tetragonal GeMnNa2O5 (No. 129) by r²SCAN => magnetic moment 0.00 μB per formula unit
Ni6Al2B (Fm-3m) by r²SCAN => magnetic moment 0.00 μB per formula unit
monoclinic Cr2F9PbTl (No. 15) by PBE+U => magnetic moment 0.00 μB per formula unit
Co2CuAl (P4/mmm) by PBEsol+SOC (remark: another spin order may be lower) => magnetic moment 1.88 μB per formula unit
Fe8Co4SiGe3 (P-43m) by HISS (remark: doubtful: the cell isn't fully relaxed; another spin order may be lower) => magnetic moment 29.38 μB per formula unit
tetragonal BBeNY (No. 129) by GGA-PBE => magnetic moment 0.00 μB per formula unit
tetragonal CdCo2La2 (No. 127) by GGA-PBE (remark: another spin order may be lower) => magnetic moment 1.19 μB per formula unit
cubic MnPt (No. 221) by HSE12 (remark: not the ground state) => magnetic moment 4.80 μB per formula unit